{"compound": "Au2CdSiS2Se2", "space_group": "C2", "method": "r2SCAN meta-GGA", "unit cell volume (16 atoms) [Å³]": 381.6}